formula & symmetry & functional & remark & total spin moment [μB per formula unit] \\
\hline
Cd2VO4 & C2/m, #12 & DFT (PBEsol) & another spin order may be lower & 0.99 \\
C40 VSi2 & P6422 & BEEF-vdW & - & 0.00 \\
MgTi5N6 & C2/m, #12 & r2SCAN meta-GGA & - & 0.00 \\
Mg15CdO16 & Im-3m, #229 & HSE06 hybrid DFT & - & 0.00 \\